First-principles data

When CaHfF₆ (P3̄1c) is calculated with r²SCAN, the unit cell volume is 271.2 Å³, the number of formula units Z is 2 and the volume per atom is 16.95 Å³.

We ran r²SCAN+rVV10 on carbon dioxide (CO₂) (P4₂/mnm) (remark: doubtful) and found that its unit cell volume is 80.95 Å³, its number of formula units Z is 2 and its volume per atom is 13.49 Å³.

We ran r²SCAN on MgZn₂N₂ (Ibca) and found that its volume of the unit cell (Z = 16) is 937.6 Å³ and its volume per atom is 11.72 Å³.

When AlPO4 (I-4) is calculated with r²SCAN, the volume of the unit cell is 185.3 Å³ and the number of atoms in the cell is 12.

We ran r²SCAN on Mn₂Co₂NiPtAl₂ (P4̄m2) and found that its cell volume V is 100.1 Å³ and its number of formula units Z is 1.

We ran r²SCAN+U+rVV10 on LiCr₅Si₈O₂₄ (C2) and found that its unit cell volume is 808.6 Å³, its number of formula units Z is 2 and its volume per atom is 10.64 Å³.

When KNbSe₂ (P6̄m2) is calculated with r²SCAN+rVV10, the volume of the conventional unit cell (4 atoms) is 90.12 Å³.

We ran PET-OMat-S (machine-learned potential) on MnCoPt₂Ni₂ (P2) and found that its unit-cell volume (6 atoms) is 77.71 Å³.